Computed values

1. β-GaS [P63/mmc]: r²SCAN+D3(BJ) volume of the conventional unit cell 172.5 Å³, number of atoms in the cell 8
2. Bi2SrTe4 [R-3m]: LDA unit cell volume (hexagonal axes, Z = 3) 703.5 Å³, volume per atom 33.50 Å³
3. F6GdK3 [P2_1/c]: r²SCANh conventional cell volume (Z = 2) 377.0 Å³, volume per atom 18.85 Å³
4. Cu2Ga3 [P-3m1]: PBEsol unit cell volume 74.24 Å³, number of atoms in the cell 5, volume per atom 14.85 Å³
5. GeSi2 [I4_1/amd]: LDA unit-cell volume 246.3 Å³, number of atoms in the cell 12
6. PbSSeSr [R3m]: r²SCAN unit-cell volume (hexagonal axes) 345.9 Å³, number of formula units Z 3
7. MgSe4SiTl2 [I-42m]: PET-OMat-S (machine-learned potential) unit cell volume (16 atoms) 445.2 Å³
8. AgAlTe2 [I-42d]: PET-MAD-S 1.6+D3(BJ) (machine-learned potential) unit cell volume (16 atoms) 481.9 Å³, volume per atom 30.12 Å³
9. NaS2Y [P-3m1]: MS2 unit cell volume (4 atoms) 91.53 Å³
10. Mo2NbPtSe8 [P2/m]: r²SCAN+rVV10 conventional cell volume 258.8 Å³, number of formula units Z 1
11. O8TiVW2 [Cm]: PET-OMat-S (machine-learned potential) unit cell volume (24 atoms) 323.5 Å³
12. O5STi3 [P31m]: r²SCAN+D3(BJ)-ATM unit cell volume (9 atoms) 126.8 Å³